{"formula": "SnCa₄S₅", "sg": "I4", "case": "electron carriers", "xc": "HSE06 with spin–orbit coupling", "Seebeck coefficient (1e+18 cm⁻³ doping, 300 K) [μV/K]": -548, "Seebeck coefficient (1e+19 cm⁻³ doping, 300 K) [μV/K]": -356, "Seebeck coefficient (1e+20 cm⁻³ doping, 300 K) [μV/K]": -204, "Seebeck coefficient (1e+21 cm⁻³ doping, 300 K) [μV/K]": -62}
{"formula": "Cr₂YNaO₈", "sg": "I4̄m2", "xc": "DFT (r2SCAN)", "average Bader charge of Na [e]": 0.90, "average Bader charge of Y [e]": 2.33, "average Bader charge of Cr [e]": 2.20, "average Bader charge of O [e]": -0.95}
{"formula": "Pnma GeSe(100) on P-3m1 PtS2(0001)", "xc": "r²SCAN+rVV10 with HSE06 band edges", "valence band lineup (film measured from the substrate) [eV]": 0.684, "conduction band lineup (film measured from the substrate) [eV]": 0.816}
{"formula": "CrV₂C₂", "sg": "I4/mmm", "case": "double counting: fixed, bands: pbesol, kelvin: 600", "xc": "PBEsol+DMFT at 600 K with a fixed double counting", "DMFT magnetic-ion character of the band-edge states (lesser of the two edge values, 0 if there is no gap or a broad band defines it) [%]": 0.00}
{"formula": "NaI·H2O", "sg": "Pmma", "xc": "r²SCAN+rVV10", "conduction-band effective mass [m_e]": 0.35}
{"formula": "LaLuO3", "sg": "Pnma", "case": "(100) surface, ending in 2 O over LaO", "xc": "DFT (r2SCAN)", "surface formation energy [J/m²]": 1.2}
{"formula": "ThTa4S8", "sg": "P63/mmc", "xc": "hybrid DFT (HSE06)", "calculated E_gap [eV]": 1.0}
{"formula": "FeMo₃Ta₆", "sg": "P2₁/m", "xc": "DFT (r2SCAN)", "heat of formation [eV/atom]": -0.1}
{"formula": "Cu₁₀MgSr", "sg": "Pmmm", "xc": "DFT (r2SCAN)", "crystal density [g/cc]": 7.09, "energy relative to the most stable decomposition products [meV atom⁻¹]": 29, "cohesive energy Ec [eV/atom]": 3.57, "electronic DOS g(EF) [per eV per atom]": 0.30}
{"formula": "GaZn₂Sc", "sg": "Cmcm", "xc": "DFT (r2SCAN)", "unscreened free-electron (Drude) plasma energy [eV]": 3.41, "minimum unscreened plasma energy over polarizations [eV]": 2.19, "energy of the lowest-lying plasmon [eV]": 13.66, "−Re(ε)/Im(ε) at a wavelength of 633 nm": 0.10, "solar absorptivity of the opaque material [%]": 42, "luminous transmittance of a 10 nm thick film [%]": 26}
{"formula": "Al₂Na₂As₃", "sg": "P2₁/c", "xc": "DFT (r2SCAN)", "number of 3p electrons per aluminum atom in filled states": 1.8, "number of 4s electrons per arsenic atom in filled states": 1.6, "VBM-referenced center of mass of the occupied As 4s partial DOS [eV]": -9.99, "number of 4p electrons per arsenic atom in filled states": 4.0, "VBM-referenced center of mass of the occupied As 4p partial DOS [eV]": -2.01}
{"formula": "CuYPbS₃", "sg": "Pnma", "case": "at 300 K", "xc": "DFT (r2SCAN)", "median phonon group velocity (heat-carrying modes, κ_max direction) [km s⁻¹]": 1.5, "median lifetime of phonons carrying heat along the best-conducting direction [ps]": 1.2}
{"formula": "GaLa₄TeS₂", "sg": "P2/m", "xc": "r²SCAN+rVV10", "number of 4p electrons per gallium atom in filled states": 2.2, "centroid of the occupied Ga 4p PDOS (EF = 0) [eV]": -0.81, "number of 5s electrons per tellurium atom in filled states": 1.5, "centroid of the occupied Te 5s PDOS (EF = 0) [eV]": -11.89, "number of 5p electrons per tellurium atom in filled states": 4.3, "centroid of the occupied Te 5p PDOS (EF = 0) [eV]": -3.61}
{"formula": "InGaO3", "sg": "P63/mmc", "case": "temperature: 300, grain: 20", "xc": "Boltzmann equation in PET-MAD, on a structure that the potential relaxed and DFT didn't", "average lattice thermal conductivity at 300 K for a grain size of 20 nm (BTE, machine-learning potential) [W/m·K]": 6.87}
{"formula": "cubic perovskite HgCsF₃", "xc": "DFT (r2SCAN)", "K/μ": 3.17, "longitudinal speed of sound [km s⁻¹]": 3.57, "vt [km s⁻¹]": 1.68, "Debye-averaged speed of sound [km s⁻¹]": 1.89, "θ_Debye [K]": 210, "minimal lattice thermal conductivity (k_min) [W/m·K]": 0.54}
{"formula": "Mg₆Ca₆Ba", "sg": "Immm", "xc": "DFT (r2SCAN)", "Mg–Mg nearest-neighbor distance [Å]": 3.30, "minimum Ca–Mg interatomic distance [Å]": 3.44, "Ca–Ca nearest-neighbor distance [Å]": 3.51, "minimum Ba–Ca interatomic distance [Å]": 3.95}
{"formula": "amorphous Si52Al48 oxynitride with 16% N", "xc": "DFT (r2SCAN)", "remark": "a learned potential made the glass", "static relative permittivity εr": 6.985}
{"formula": "Fe5Ge2", "sg": "P63cm", "xc": "DFT (r2SCAN)", "magnetic moment [μB/atom]": 1.8}
{"formula": "Sn₂NbTi₃", "sg": "Cmmm", "case": "Sn-119 Mossbauer data", "xc": "DFT (r2SCAN)", "Sn IS vs. CaSnO₃ or SnO₂ [mm/s]": 1.62, "Sn quadrupole splitting [mm/s]": -0.30, "zz component of the Sn electric-field-gradient tensor in its principal axis system [×10²¹ V/m²]": 3.67, "Sn quadrupolar asymmetry parameter ηQ": 0.08}
{"formula": "RbCa2CeCl8", "sg": "P2/m", "xc": "r²SCAN+U", "μ_0M_s [T]": 0.031}
{"formula": "Au₁₁BaGe", "sg": "C2/m", "xc": "DFT (r2SCAN)", "Fermi-level DOS projected onto Ba 5d orbitals (per eV per Ba atom)": 0.34, "Fermi-level DOS projected onto Au 5d orbitals (per eV per Au atom)": 0.072, "Fermi-level DOS projected onto Ge 4s orbitals (per eV per Ge atom)": 0.10, "Fermi-level DOS projected onto Ge 4p orbitals (per eV per Ge atom)": 0.40}
{"formula": "P-3m1 SrMg2N2(0001) on Fd-3m Ag2MoO4(111)", "xc": "r²SCAN+rVV10 with HSE06 band edges", "valence band lineup (film measured from the substrate) [eV]": 2.24, "conduction band lineup (film measured from the substrate) [eV]": 1.69}
{"formula": "(101̄0) Ir₃LaB₂ surface", "sg": "P6/mmm", "case": "LaIr-terminated, with B beneath and, on the other side, B-terminated, with 2 Ir beneath", "xc": "DFT (r2SCAN)", "γ_avg [J/m²]": 2.24, "directionally averaged mean tensile surface stress f [N/m]": 1.8}
{"formula": "V₃MgO₈", "sg": "Cm", "xc": "r²SCAN+U and HSE06", "remark": "has imaginary modes", "high-frequency dielectric constant ε∞": 5.60, "refractive index n": 2.37, "birefringence magnitude": 0.260, "below-bandgap Fresnel reflectance": 0.165, "electronic polarizability αe [Å³ per formula unit]": 19.8, "maximum polar LO phonon wavenumber [1/cm]": 1070}
{"formula": "Cs4HgP2S8", "sg": "P-1", "xc": "r²SCAN+rVV10", "conduction-band effective mass [m_e]": 1.70}
{"formula": "Ta₂ZrC", "sg": "Cmmm", "case": "metal: Li, role: anode", "xc": "DFT (r2SCAN)", "Li storage capacity down to 0.05 V [mAh/g]": 0}
{"formula": "Zn₂PtLa", "sg": "Cmcm", "xc": "DFT (r2SCAN)", "absolute value of the nuclear quadrupole coupling constant of zinc [MHz]": 5.03, "highest Zn NQR frequency [MHz]": 1.33}
{"formula": "K3CdB5O10", "sg": "P21/c", "xc": "vdW-DF-cx", "heat of formation [eV/atom]": -2.3}
{"formula": "Rb2NiMnCl6", "sg": "R-3m", "xc": "hybrid DFT (HSE06)", "magnitude of the largest Mn magnetic moment within atomic spheres [Bohr magnetons]": 4.43, "magnitude of the largest Ni magnetic moment within atomic spheres [Bohr magnetons]": 1.68}
{"formula": "Zr₂N₂Te", "sg": "P6₃/mmc", "xc": "DFT (PBEsol)", "min. optical phonon freq. at Γ (imag. as negative) [1/cm]": 69.83}
{"formula": "Al₅Cu₂Ba", "sg": "Immm", "xc": "DFT (r2SCAN)", "average QTAIM atomic volume of Ba [Å3]": 25.2, "average QTAIM atomic volume of Cu [Å3]": 26.5, "average QTAIM atomic volume of Al [Å3]": 14.3}
{"formula": "UTlK₂S₄", "sg": "P2/m", "xc": "r²SCAN+rVV10", "me*[010] [m_e]": 14, "electron effective mass in a direction tilted 2 degrees from the c axis [m_e]": 45}